Calculated properties

crystal	space group	method	result
Zr5Ru4Rh	P4/mmm	r²SCAN	interband ε2 (3 eV) 18; interband ε2 (5 eV) 13
Ba5MgIn2	I4/mcm	r²SCAN	states at the Fermi level 0.79 per eV per atom
Y5Ir4Cu	P4/mmm	r²SCAN	absorption of a small sphere in water (400 to 700 nm) 25 μm²/μm³; absorption of a small sphere in water (700 to 1350 nm) 4.2 μm²/μm³
FrHS2O7	P-1	HSE	calculated least direct gap 7.24 eV; calculated band gap with spin-orbit coupling 7.22 eV; calculated least direct gap with spin-orbit coupling 7.22 eV